First-principles data

Cs2Gd2S3Te (P3m1) by r²SCAN+rVV10 shifted to the HSE06 gap → theoretical optical absorption onset relative to Eg 0.73 eV, direct absorption edge (α = 10 μm⁻¹) 2.74 eV, direct absorption coefficient at 589 nm 0.25 per μm, theoretical maximum power conversion efficiency of a 0.5 μm thick solar cell from direct absorption 12.8 %
CeCsKS3 (C2/c) by r²SCAN+rVV10 shifted to the HSE06 gap → theoretical optical absorption onset relative to Eg 0.10 eV, direct absorption edge (α = 10 μm⁻¹) 2.53 eV, direct absorption coefficient at 589 nm 0.00 per μm, theoretical maximum power conversion efficiency of a 0.5 μm thick solar cell from direct absorption 15.4 %
Se2SnSr (Pmn2_1) by r²SCAN+rVV10 shifted to the HSE06 gap → theoretical optical absorption onset relative to Eg 0.03 eV, direct absorption edge (α = 10 μm⁻¹) 1.65 eV, direct absorption coefficient at 589 nm 18 per μm, theoretical maximum power conversion efficiency of a 0.5 μm thick solar cell from direct absorption 30.2 %
CrO7P2 (P2_1/c) by r²SCAN+U shifted to the HSE06 gap → theoretical optical absorption onset relative to Eg 0.07 eV, direct absorption edge (α = 10 μm⁻¹) 2.28 eV, direct absorption coefficient at 589 nm 0.00 per μm, theoretical maximum power conversion efficiency of a 0.5 μm thick solar cell from direct absorption 17.8 %
AlLaTe2 (Pm) by r²SCAN+rVV10 shifted to the HSE06 gap → theoretical optical absorption onset relative to Eg 0.27 eV, direct absorption edge (α = 10 μm⁻¹) 1.39 eV, direct absorption coefficient at 589 nm 39 per μm, theoretical maximum power conversion efficiency of a 0.5 μm thick solar cell from direct absorption 18.0 %
La2CoRuO6 (P21/c) by r²SCAN+U shifted to the HSE06 gap → theoretical optical absorption onset relative to Eg 0.05 eV, direct absorption edge (α = 10 μm⁻¹) 3.39 eV, direct absorption coefficient at 589 nm 3.2 per μm, theoretical maximum power conversion efficiency of a 0.5 μm thick solar cell from direct absorption 21.8 %
NaZn2AlSe4 (I-42m) by r²SCAN+rVV10 shifted to the HSE06 gap → theoretical optical absorption onset relative to Eg 0.12 eV, direct absorption edge (α = 10 μm⁻¹) 3.83 eV, direct absorption coefficient at 589 nm 0.00 per μm, theoretical maximum power conversion efficiency of a 0.5 μm thick solar cell from direct absorption 6.9 %
AlCu2FeO4 (P-3m1) by r²SCAN+U shifted to the HSE06 gap → theoretical optical absorption onset relative to Eg 0.16 eV, direct absorption edge (α = 10 μm⁻¹) 2.11 eV, direct absorption coefficient at 589 nm 9.8 per μm, theoretical maximum power conversion efficiency of a 0.5 μm thick solar cell from direct absorption 22.2 %